[r2SCAN meta-GGA] NiPt₂Au in P4/mmm, #123: plasma frequency = 6.71 eV, rms Fermi velocity = 6.56 ×10⁵ m/s, resistivity times mean free path = 8.27 ×10⁻¹⁶ Ω m², lowest plasma frequency = 6.17 eV, highest plasma frequency = 6.97 eV, resistivity times mean free path along best axis = 7.47 ×10⁻¹⁶ Ω m²
[r2SCAN meta-GGA] CaLaRhGe₂ in C2/m, #12: plasma frequency = 2.25 eV, rms Fermi velocity = 2.86 ×10⁵ m/s, resistivity times mean free path = 31.3 ×10⁻¹⁶ Ω m², lowest plasma frequency = 1.13 eV, highest plasma frequency = 3.23 eV, resistivity times mean free path along best axis = 16.8 ×10⁻¹⁶ Ω m²
[r2SCAN meta-GGA] Li₄CuZnGa₂ in P4̄m2, #115: plasma frequency = 7.28 eV, rms Fermi velocity = 10.2 ×10⁵ m/s, resistivity times mean free path = 9.73 ×10⁻¹⁶ Ω m², lowest plasma frequency = 6.95 eV, highest plasma frequency = 7.45 eV, resistivity times mean free path along best axis = 9.28 ×10⁻¹⁶ Ω m²
[r2SCAN meta-GGA] LaFe₆Al₆ in Immm, #71: plasma frequency = 3.05 eV, rms Fermi velocity = 3.36 ×10⁵ m/s, resistivity times mean free path = 20.7 ×10⁻¹⁶ Ω m², lowest plasma frequency = 2.48 eV, highest plasma frequency = 3.93 eV, resistivity times mean free path along best axis = 14.0 ×10⁻¹⁶ Ω m²
[r2SCAN meta-GGA] La₃Ni₇Zn₂ in R3̄m, #166: plasma frequency = 3.12 eV, rms Fermi velocity = 3.18 ×10⁵ m/s, resistivity times mean free path = 17.1 ×10⁻¹⁶ Ω m², lowest plasma frequency = 2.42 eV, highest plasma frequency = 4.18 eV, resistivity times mean free path along best axis = 9.92 ×10⁻¹⁶ Ω m²
[r2SCAN meta-GGA] SrMg₂Cu₂ in C2/m, #12: plasma frequency = 5.14 eV, rms Fermi velocity = 6.80 ×10⁵ m/s, resistivity times mean free path = 13.8 ×10⁻¹⁶ Ω m², lowest plasma frequency = 4.21 eV, highest plasma frequency = 5.57 eV, resistivity times mean free path along best axis = 12.3 ×10⁻¹⁶ Ω m²
[r2SCAN meta-GGA] TiAuGa in P6₃/mmc, #194: plasma frequency = 3.00 eV, rms Fermi velocity = 3.21 ×10⁵ m/s, resistivity times mean free path = 19.6 ×10⁻¹⁶ Ω m², lowest plasma frequency = 2.49 eV, highest plasma frequency = 3.82 eV, resistivity times mean free path along best axis = 13.0 ×10⁻¹⁶ Ω m²
[r2SCAN meta-GGA] Zr₃NbO in Pm3̄m, #221: plasma frequency = 4.71 eV, rms Fermi velocity = 5.35 ×10⁵ m/s, resistivity times mean free path = 12.3 ×10⁻¹⁶ Ω m²
[r2SCAN meta-GGA] Sc2NiCu in P4/mmm: plasma frequency = 5.92 eV, rms Fermi velocity = 5.49 ×10⁵ m/s, resistivity times mean free path = 7.99 ×10⁻¹⁶ Ω m², lowest plasma frequency = 5.78 eV, highest plasma frequency = 5.99 eV, resistivity times mean free path along best axis = 7.81 ×10⁻¹⁶ Ω m²
[r2SCAN meta-GGA] Pd₅Ag₄Au in P4/mmm, #123: plasma frequency = 6.76 eV, rms Fermi velocity = 8.54 ×10⁵ m/s, resistivity times mean free path = 9.88 ×10⁻¹⁶ Ω m², lowest plasma frequency = 6.17 eV, highest plasma frequency = 7.04 eV, resistivity times mean free path along best axis = 8.58 ×10⁻¹⁶ Ω m²
[r2SCAN meta-GGA] Ba₂Rh₃Sn₅ in Ibam, #72: plasma frequency = 2.51 eV, rms Fermi velocity = 3.25 ×10⁵ m/s, resistivity times mean free path = 27.4 ×10⁻¹⁶ Ω m², lowest plasma frequency = 2.19 eV, highest plasma frequency = 2.79 eV, resistivity times mean free path along best axis = 22.7 ×10⁻¹⁶ Ω m²
[r2SCAN+rVV10] La₃CTe in P2₁/m, #11: plasma frequency = 1.70 eV, rms Fermi velocity = 2.58 ×10⁵ m/s, resistivity times mean free path = 46.6 ×10⁻¹⁶ Ω m², lowest plasma frequency = 1.24 eV, highest plasma frequency = 2.03 eV, resistivity times mean free path along best axis = 34.2 ×10⁻¹⁶ Ω m²
[r2SCAN meta-GGA] TiMo₂GaC₂ in P6₃/mmc, #194: plasma frequency = 3.34 eV, rms Fermi velocity = 3.44 ×10⁵ m/s, resistivity times mean free path = 16.2 ×10⁻¹⁶ Ω m², lowest plasma frequency = 2.09 eV, highest plasma frequency = 3.82 eV, resistivity times mean free path along best axis = 12.4 ×10⁻¹⁶ Ω m²
[r2SCAN meta-GGA] Mg₂Ga₇ in P3̄1m, #162: plasma frequency = 7.94 eV, rms Fermi velocity = 12.1 ×10⁵ m/s, resistivity times mean free path = 9.93 ×10⁻¹⁶ Ω m², lowest plasma frequency = 6.13 eV, highest plasma frequency = 8.70 eV, resistivity times mean free path along best axis = 8.49 ×10⁻¹⁶ Ω m²
[r2SCAN meta-GGA] CrMnFe in P3m1, #156: plasma frequency = 4.41 eV, rms Fermi velocity = 3.82 ×10⁵ m/s, resistivity times mean free path = 10.2 ×10⁻¹⁶ Ω m², lowest plasma frequency = 3.85 eV, highest plasma frequency = 5.35 eV, resistivity times mean free path along best axis = 7.10 ×10⁻¹⁶ Ω m²
[r2SCAN meta-GGA] Y2Ni3RhAs4 in P-4m2: plasma frequency = 3.48 eV, rms Fermi velocity = 4.18 ×10⁵ m/s, resistivity times mean free path = 19.1 ×10⁻¹⁶ Ω m², lowest plasma frequency = 2.79 eV, highest plasma frequency = 3.78 eV, resistivity times mean free path along best axis = 15.2 ×10⁻¹⁶ Ω m²